* Ti₆CO₃N₂ (C2/m, No. 12): r2SCAN formation energy relative to the convex hull 25 meV per atom, cohesive energy 6.70 eV per atom, electronic DOS g(E_F) 0.42 per eV per atom, unrenormalized Sommerfeld coefficient γ_0 11.9 mJ/(mol K²), D_calc 5.31 g/cm^3
* Ag₄MgSc (C2/m, No. 12): r2SCAN formation energy relative to the convex hull 33 meV per atom, cohesive energy 3.06 eV per atom, electronic DOS g(E_F) 0.45 per eV per atom, unrenormalized Sommerfeld coefficient γ_0 6.42 mJ/(mol K²), D_calc 7.61 g/cm^3
* Ga₄Zn₄Mg (I4/mmm, No. 139): r2SCAN formation energy relative to the convex hull 98 meV per atom, cohesive energy 2.07 eV per atom, electronic DOS g(E_F) 0.31 per eV per atom, unrenormalized Sommerfeld coefficient γ_0 6.66 mJ/(mol K²), D_calc 6.40 g/cm^3
* Fe₃CrTa₄ (P4/mmm, No. 123): r2SCAN formation energy relative to the convex hull 51 meV per atom, cohesive energy 6.19 eV per atom, electronic DOS g(E_F) 0.58 per eV per atom, unrenormalized Sommerfeld coefficient γ_0 10.96 mJ/(mol K²), D_calc 13.58 g/cm^3, formation energy per atom including spin-orbit coupling -0.036 eV per atom
* PdNi₆Ca₃B₂ (R-3m, No. 166): r2SCAN formation energy relative to the convex hull 0.0 meV per atom, cohesive energy 4.63 eV per atom, electronic DOS g(E_F) 0.20 per eV per atom, unrenormalized Sommerfeld coefficient γ_0 5.6 mJ/(mol K²), D_calc 6.09 g/cm^3
* Cu₄La₃P₄F₂ (I4/mmm, No. 139): r2SCAN formation energy relative to the convex hull 5 meV per atom, cohesive energy 4.96 eV per atom, electronic DOS g(E_F) 0.18 per eV per atom, unrenormalized Sommerfeld coefficient γ_0 5.3 mJ/(mol K²), D_calc 6.36 g/cm^3
* Zn₃Au₂Rh (P4/mmm, No. 123): r2SCAN formation energy relative to the convex hull 27 meV per atom, cohesive energy 3.10 eV per atom, electronic DOS g(E_F) 0.24 per eV per atom, unrenormalized Sommerfeld coefficient γ_0 3.42 mJ/(mol K²), D_calc 12.93 g/cm^3, formation energy per atom including spin-orbit coupling -0.325 eV per atom
* NbZr₂Te₆ (C2/m, No. 12): r2SCAN+rVV10 formation energy relative to the convex hull 48 meV per atom, cohesive energy 4.59 eV per atom, electronic DOS g(E_F) 0.38 per eV per atom, unrenormalized Sommerfeld coefficient γ_0 8.10 mJ/(mol K²), D_calc 6.33 g/cm^3, formation energy per atom including spin-orbit coupling -0.836 eV per atom
* InAg₄ (I4/m, No. 87): r2SCAN formation energy relative to the convex hull 2 meV per atom, cohesive energy 2.82 eV per atom, electronic DOS g(E_F) 0.27 per eV per atom, unrenormalized Sommerfeld coefficient γ_0 3.15 mJ/(mol K²), D_calc 10 g/cm^3
* Ba2SrPd2 (Immm): r2SCAN formation energy relative to the convex hull 60 meV per atom, cohesive energy 3.27 eV per atom, electronic DOS g(E_F) 0.51 per eV per atom, unrenormalized Sommerfeld coefficient γ_0 6.05 mJ/(mol K²), D_calc 5.39 g/cm^3
* KZnSnTe3 (P21/m): r2SCAN+rVV10 formation energy relative to the convex hull 69 meV per atom, cohesive energy 2.85 eV per atom, electronic DOS g(E_F) 0.30 per eV per atom, unrenormalized Sommerfeld coefficient γ_0 4.20 mJ/(mol K²), D_calc 5.01 g/cm^3, formation energy per atom including spin-orbit coupling -0.575 eV per atom
* Zn₃Rh₂NiZr₃ (P-62m, No. 189): r2SCAN formation energy relative to the convex hull 30 meV per atom, cohesive energy 4.72 eV per atom, electronic DOS g(E_F) 0.66 per eV per atom, unrenormalized Sommerfeld coefficient γ_0 13.95 mJ/(mol K²), D_calc 8.30 g/cm^3
* Nb7Fe3B8 (P6/mmm): r2SCAN formation energy relative to the convex hull 6 meV per atom, cohesive energy 6.73 eV per atom, electronic DOS g(E_F) 0.26 per eV per atom, unrenormalized Sommerfeld coefficient γ_0 11.2 mJ/(mol K²), D_calc 7.56 g/cm^3
* LaRh3P (I4mm): r2SCAN formation energy relative to the convex hull 0.0 meV per atom, cohesive energy 5.71 eV per atom, electronic DOS g(E_F) 0.50 per eV per atom, unrenormalized Sommerfeld coefficient γ_0 5.95 mJ/(mol K²), D_calc 9.18 g/cm^3
* BaPd2Si (Pnma): r2SCAN formation energy relative to the convex hull 4 meV per atom, cohesive energy 4.48 eV per atom, electronic DOS g(E_F) 0.28 per eV per atom, unrenormalized Sommerfeld coefficient γ_0 2.64 mJ/(mol K²), D_calc 6.76 g/cm^3
* Pd₈V₂As (Immm, No. 71): r2SCAN formation energy relative to the convex hull 58 meV per atom, cohesive energy 4.35 eV per atom, electronic DOS g(E_F) 0.61 per eV per atom, unrenormalized Sommerfeld coefficient γ_0 15.8 mJ/(mol K²), D_calc 10.18 g/cm^3
* perovskite IrCaO₃: r2SCAN formation energy relative to the convex hull 39 meV per atom, cohesive energy 5.41 eV per atom, electronic DOS g(E_F) 0.32 per eV per atom, unrenormalized Sommerfeld coefficient γ_0 3.80 mJ/(mol K²), D_calc 8.15 g/cm^3, formation energy per atom including spin-orbit coupling -1.892 eV per atom
* Zn₅Ag₅Mg₂ (C2/m, No. 12): r2SCAN formation energy relative to the convex hull 30 meV per atom, cohesive energy 2.17 eV per atom, electronic DOS g(E_F) 0.23 per eV per atom, unrenormalized Sommerfeld coefficient γ_0 6.5 mJ/(mol K²), D_calc 7.88 g/cm^3
* NiFeZrSi₂ (I-4m2, No. 119): r2SCAN formation energy relative to the convex hull 25 meV per atom, cohesive energy 5.55 eV per atom, electronic DOS g(E_F) 0.45 per eV per atom, unrenormalized Sommerfeld coefficient γ_0 5.30 mJ/(mol K²), D_calc 6.35 g/cm^3
* MgPt5As (P4/mmm): r2SCAN formation energy relative to the convex hull 0.0 meV per atom, cohesive energy 5.24 eV per atom, electronic DOS g(E_F) 0.39 per eV per atom, unrenormalized Sommerfeld coefficient γ_0 6.37 mJ/(mol K²), D_calc 16.07 g/cm^3, formation energy per atom including spin-orbit coupling -0.488 eV per atom
* Hg₃La (P6₃/mmc, No. 194): r2SCAN formation energy relative to the convex hull 0.0 meV per atom, cohesive energy 1.84 eV per atom, electronic DOS g(E_F) 0.65 per eV per atom, unrenormalized Sommerfeld coefficient γ_0 6.08 mJ/(mol K²), D_calc 11.85 g/cm^3, formation energy per atom including spin-orbit coupling -0.558 eV per atom [observed: density 12.3 g/cm³ (Ni3Sn type, hexagonal, X-ray density, calculated from measured cell)]
* MnScC₂ (P6₃/mmc, No. 194): r2SCAN formation energy relative to the convex hull 6 meV per atom, cohesive energy 6.00 eV per atom, electronic DOS g(E_F) 0.28 per eV per atom, unrenormalized Sommerfeld coefficient γ_0 2.60 mJ/(mol K²), D_calc 4.84 g/cm^3
* FeCeKSe₃ (Cmcm, No. 63): r2SCAN+rVV10 formation energy relative to the convex hull 55 meV per atom, cohesive energy 4.48 eV per atom, electronic DOS g(E_F) 0.20 per eV per atom, unrenormalized Sommerfeld coefficient γ_0 2.82 mJ/(mol K²), D_calc 4.67 g/cm^3
* BiIn (Fm-3m, No. 225): r2SCAN+rVV10 formation energy relative to the convex hull 60 meV per atom, cohesive energy 2.58 eV per atom, electronic DOS g(E_F) 0.61 per eV per atom, unrenormalized Sommerfeld coefficient γ_0 2.88 mJ/(mol K²), D_calc 8.94 g/cm^3, formation energy per atom including spin-orbit coupling -0.024 eV per atom
* Ti3RhSi3 (Cmcm): r2SCAN formation energy relative to the convex hull 51 meV per atom, cohesive energy 5.63 eV per atom, electronic DOS g(E_F) 0.45 per eV per atom, unrenormalized Sommerfeld coefficient γ_0 7.49 mJ/(mol K²), D_calc 5.32 g/cm^3
* Sn₃AuPd₄Sr₂ (P-4m2, No. 115): r2SCAN formation energy relative to the convex hull 34 meV per atom, cohesive energy 4.01 eV per atom, electronic DOS g(E_F) 0.45 per eV per atom, unrenormalized Sommerfeld coefficient γ_0 10.7 mJ/(mol K²), D_calc 8.40 g/cm^3, formation energy per atom including spin-orbit coupling -0.691 eV per atom
* Cu₂CoLa₆ (P2₁/c, No. 14): r2SCAN formation energy relative to the convex hull 61 meV per atom, cohesive energy 4.05 eV per atom, electronic DOS g(E_F) 0.95 per eV per atom, unrenormalized Sommerfeld coefficient γ_0 20.07 mJ/(mol K²), D_calc 6.30 g/cm^3
* PaH₂Cl₂ (R-3m, No. 166): r2SCAN+rVV10 formation energy relative to the convex hull 0.0 meV per atom, cohesive energy 4.20 eV per atom, electronic DOS g(E_F) 0.10 per eV per atom, unrenormalized Sommerfeld coefficient γ_0 1.15 mJ/(mol K²), D_calc 6.13 g/cm^3, formation energy per atom including spin-orbit coupling -1.368 eV per atom
* HfTaMnRu (P4mm): r2SCAN formation energy relative to the convex hull 91 meV per atom, cohesive energy 6.37 eV per atom, electronic DOS g(E_F) 0.19 per eV per atom, unrenormalized Sommerfeld coefficient γ_0 1.76 mJ/(mol K²), D_calc 13.79 g/cm^3, formation energy per atom including spin-orbit coupling -0.418 eV per atom
* Ni₂Ce₃Si₄ (C2/m, No. 12): r2SCAN formation energy relative to the convex hull 4 meV per atom, cohesive energy 5.24 eV per atom, electronic DOS g(E_F) 1.14 per eV per atom, unrenormalized Sommerfeld coefficient γ_0 24.21 mJ/(mol K²), D_calc 6.10 g/cm^3
* Sn₂V₆C (P-62m, No. 189): r2SCAN formation energy relative to the convex hull 105 meV per atom, cohesive energy 4.88 eV per atom, electronic DOS g(E_F) 0.44 per eV per atom, unrenormalized Sommerfeld coefficient γ_0 9.36 mJ/(mol K²), D_calc 7.08 g/cm^3, formation energy per atom including spin-orbit coupling -0.200 eV per atom
* IrCl4F6 (P21/c): r2SCAN+rVV10 formation energy relative to the convex hull 3 meV per atom, cohesive energy 2.77 eV per atom, electronic DOS g(E_F) 0.30 per eV per atom, unrenormalized Sommerfeld coefficient γ_0 7.9 mJ/(mol K²), D_calc 3.73 g/cm^3, formation energy per atom including spin-orbit coupling -1.131 eV per atom